DFT results

- Ba6PtAu2O [P21/c]: r²SCAN ΔEf -1.0 eV per atom
- RbGa3O5 [Pbcm]: r²SCAN shear modulus of elasticity 72 GPa, Young's modulus 185 GPa